Al2BiSe (aluminum bismuth selenide) [R-3m] by rev-vdW-DF2 -> unit cell volume (hexagonal axes) 286.7 Å³, number of formula units Z 3
vulcanite cupric telluride by DFT (LDA) -> volume of the unit cell (Z = 2) 88.55 Å³
SnGaAlMgAs4 [I-4] by hybrid DFT (HSE06) -> unit cell volume (Z = 2) 402.7 Å³
Lu2GaAlO6 (lutetium gallium aluminum oxide) [P21/c] by hybrid DFT (HSE06) -> cell volume 206.2 Å³, number of formula units Z 2
wurtzite beryllium monoxide [P63mc] by DFT (r2SCAN) -> unit cell volume (Z = 2) 27.40 Å³
Zr2TiO4 [Fmmm] by SevenNet-l3i5 (machine-learned potential) -> volume of the conventional unit cell 340.6 Å³, number of atoms in the cell 28
Ru2CoAl4 intermetallic [R-3m] by DFT (PBEsol) -> cell volume (hexagonal axes, Z = 3) 294.9 Å³
Cd16O3S13 [P-4m2] by r²SCAN+rVV10 -> unit cell volume (32 atoms) 734.1 Å³
CaCr3O13P3 [P21/m] by hybrid DFT (HSE06) -> conventional cell volume (40 atoms) 468.4 Å³
TaNb2Au3 intermetallic [P4/mmm] by DFT (r2SCAN) -> conventional cell volume 104.2 Å³, number of formula units Z 1
Pt3Sn2 intermetallic [Cmcm] by DFT (r2SCAN) -> cell volume V 377.8 Å³, number of formula units Z 4
ScPt2Ga [P63/mmc] by r²SCAN+D3(BJ)-ATM -> volume of the conventional unit cell 135.3 Å³, number of atoms in the cell 8
Ti2NbSiC4 [Pm] by hybrid DFT (HSE06) (remark: doubtful: a reported test of magnetic order or of stability may not show what is said of it) -> cell volume V 184.6 Å³, number of formula units Z 2
ZrAl3 (zirconium trialuminide) [Fmmm] by DFT (PBE) -> unit cell volume 558.9 Å³, number of formula units Z 8
HfBi2 [Pnnm] by r²SCAN+rVV10 -> cell volume 634.8 Å³, number of formula units Z 8, volume per atom 26.45 Å³
luzonite-type GaIn3As4 [P-43m] by PET-MAD-S 1.6+D3(BJ) (machine-learned potential) -> volume of the conventional unit cell 212.4 Å³, number of atoms in the cell 8, volume per atom 26.54 Å³
CrVBi2 intermetallic [P-3m1] by SevenNet-0 (machine-learned potential) (remark: doubtful: it relaxed to a cell whose proportions differ from the given one's by over 8%) -> volume of the unit cell 92.25 Å³, number of atoms in the cell 4
epsilon-titanium(II) oxide by MACE-MPA-0 (machine-learned potential) -> cell volume 61.81 Å³, number of formula units Z 3
Fe3Co3Ni4 intermetallic [P4mm] by MEAM (force field) -> unit cell volume 113.2 Å³, number of atoms in the cell 10
Cu3ZnAl2 intermetallic [Cmmm] by DFT (r2SCAN) -> cell volume V 152.5 Å³, number of formula units Z 2
Ni6Si2Ge [P-6] by DFT (PBEsol) -> unit cell volume (Z = 1) 99.02 Å³
Tl2PtCl6 [Fm-3m] by r²SCAN+rVV10 -> unit-cell volume (Z = 4) 910.8 Å³
MgFe12Cd12Al4 [I-43m] by DFT (PBE) -> unit cell volume (Z = 2) 963.4 Å³
TaCs2OBr5 [I4mm] by DFT (LDA) -> conventional cell volume 535.4 Å³, number of atoms in the cell 18, volume per atom 29.75 Å³
Ni2GaO4 (nickel gallium oxide) [Fd-3m] by r²SCAN+U -> unit-cell volume 556.1 Å³, number of formula units Z 8, volume per atom 9.930 Å³
Ca4MgO5 (calcium magnesium oxide) [C2/m] by DFT (r2SCAN) -> conventional cell volume 258.4 Å³, number of formula units Z 2
Cu5CdSi8O24H4 [P-1] by r²SCAN+U+rVV10 -> unit cell volume (Z = 1) 457.0 Å³, volume per atom 10.88 Å³
Ba2HgBiSb (barium mercury bismuth antimonide) [P21/m] by DFT (PBEsol) -> cell volume (Z = 2) 373.2 Å³, volume per atom 37.32 Å³
Ca4Na4As3P [P-43m] by PET-OMAD-S (machine-learned potential) -> unit cell volume 319.9 Å³, number of atoms in the cell 12, volume per atom 26.66 Å³
GeBiTe2Se [C2] by PET-OMat-S+D3(BJ) (machine-learned potential) -> unit cell volume (Z = 4) 616.3 Å³, volume per atom 30.82 Å³
Ga3In3As2Sb4 [Cm] by DFT (PBE) -> cell volume V 740.9 Å³, number of formula units Z 2, volume per atom 30.87 Å³
La2Hf3O9 [C2/c] by DFT (r2SCAN) -> unit-cell volume 808.6 Å³, number of formula units Z 4